Calculated properties

Q: What does HSE06 give for Ba3ZrRu2O9 [No. 194]?
A: The me* is 1.30 m0.

Q: What does r2SCAN give for MnCu4Sn [F-43m]?
A: The total magnetic moment per atom is 0.00 μB per atom.

Task: estimate the HSE06 + SOC result for In0.4375Ga0.5625As/AlAs0.625Sb0.375 on In0.5Al0.5As(001).
Answer: conduction band step from In0.4375Ga0.5625As to AlAs0.625Sb0.375 0.773 eV, valence band step from AlAs0.625Sb0.375 to In0.4375Ga0.5625As 0.115 eV, theoretical bandgap of In0.4375Ga0.5625As 0.645 eV and theoretical bandgap of AlAs0.625Sb0.375 1.53 eV

Q: What does r2SCAN give for Gd2Ag [No. 139]?
A: The Vzz(Gd) is 1.07 ×10²¹ V/m², the quadrupole asymmetry parameter for gadolinium is 0.00, the magnitude of the Gd quadrupole coupling constant is 32.8 MHz, the maximum gadolinium nuclear quadrupole resonance (NQR) frequency is 16.4 MHz, the Vzz(Ag) is -3.97 ×10²¹ V/m² and the quadrupole asymmetry parameter for silver is 0.00.

Task: estimate the PBE0 result for As on Si's site next to S on O's site in alpha-quartz SiO2 [P3221].
Answer: transition level ε(0/1+) measured from the VBM 4.68 eV and transition level ε(1−/0) measured from the VBM 4.69 eV

Q: What does r2SCAN give for Zr3V2Sn3N [No. 193]?
A: The ΔEf is -0.81 eV per atom.

Task: estimate the MACE-MPA-0 (machine-learned potential) result for AuHg2GaTe4 [No. 121].
Answer: Voigt–Reuss–Hill shear modulus 12.75 GPa, Hill-averaged Young's modulus 34.35 GPa, elastic stiffness constant C11 47.15 GPa, elastic stiffness constant C12 32.47 GPa, elastic stiffness constant C13 32.77 GPa and elastic stiffness constant C33 47.08 GPa

Task: estimate the r2SCAN+U+rVV10 result for Na4MnCl6F [I-4m2].
Answer: ⟨V_Bader⟩(Na) 9.7 Å³, ⟨V_Bader⟩(Mn) 9.5 Å³, ⟨V_Bader⟩(Cl) 33.2 Å³ and ⟨V_Bader⟩(F) 19.1 Å³